compound; symmetry; method; volume after relaxation with a machine-learning interatomic potential instead of DFT [Å³/atom]; energy of formation ΔE_f from a machine-learned interatomic potential at the geometry optimized with that potential rather than DFT [eV per atom]; machine-learned force field energy above the hull of competing phases (MLFF-optimised geometry, not optimised by DFT) [meV atom⁻¹]
Ba2TlSn4Bi; R-3m; a learned potential, on a structure that the potential relaxed and DFT didn't; 32.64; -0.504; 42